Calculations on scheelite-type SrWO4 with DFT-HSE06 yield a formation energy per atom of -2.69 eV per atom. When it is measured, the formation enthalpy is -398.3 kcal/mol, or -2.879 eV/atom (298 K).